crystal; space group; theory; result
Cs3CuF6; C2/m; r2SCAN meta-GGA; "mean Cs Bader volume 34.5 Å^3; mean Cu Bader volume 7.0 Å^3; mean F Bader volume 15.6 Å^3"
Tl2Ag2NpS4; C2/m; r2SCAN meta-GGA; "mean Tl Bader volume 30.1 Å^3; mean Ag Bader volume 18.3 Å^3; mean Np Bader volume 19.1 Å^3; mean S Bader volume 26.1 Å^3"
Sc2MgNb; P4/mmm; r2SCAN meta-GGA; "mean Sc Bader volume 15.1 Å^3; mean Mg Bader volume 26.6 Å^3; mean Nb Bader volume 31.2 Å^3"
MgTiNb; Cmme; r2SCAN meta-GGA; "mean Mg Bader volume 14.5 Å^3; mean Ti Bader volume 21.9 Å^3; mean Nb Bader volume 20.4 Å^3"
Ra3CaPb2O6; P-3m1; r2SCAN meta-GGA; "mean Ra Bader volume 28.6 Å^3; mean Ca Bader volume 11.2 Å^3; mean Pb Bader volume 27.5 Å^3; mean O Bader volume 15.9 Å^3"
SrEuSi2N4; I-4; r2SCAN meta-GGA; "mean Sr Bader volume 16.1 Å^3; mean Eu Bader volume 17.8 Å^3; mean Si Bader volume 3.3 Å^3; mean N Bader volume 15.9 Å^3"
LaNi2Sn; Pmma; r2SCAN meta-GGA; "mean La Bader volume 22.6 Å^3; mean Ni Bader volume 14.2 Å^3; mean Sn Bader volume 28.2 Å^3"
CrMnCo2; P4/mmm; r2SCAN meta-GGA; "mean Cr Bader volume 10.9 Å^3; mean Mn Bader volume 11.4 Å^3; mean Co Bader volume 12.7 Å^3"
Cu5Au6In; P2/m; r2SCAN meta-GGA; "mean Cu Bader volume 11.3 Å^3; mean Au Bader volume 18.8 Å^3; mean In Bader volume 14.5 Å^3"
Tl2GaF5; Cmcm; r2SCAN meta-GGA; "mean Tl Bader volume 29.4 Å^3; mean Ga Bader volume 6.4 Å^3; mean F Bader volume 14.6 Å^3"
Mg3Te4O11; P-1; r2SCAN meta-GGA; "mean Mg Bader volume 5.2 Å^3; mean Te Bader volume 18.0 Å^3; mean O Bader volume 15.2 Å^3"
ordered Sr0.5Ca0.5CuF4; I-4; r2SCAN+U; "mean Sr Bader volume 15.7 Å^3; mean Ca Bader volume 11.2 Å^3; mean Cu Bader volume 11.4 Å^3; mean F Bader volume 14.1 Å^3"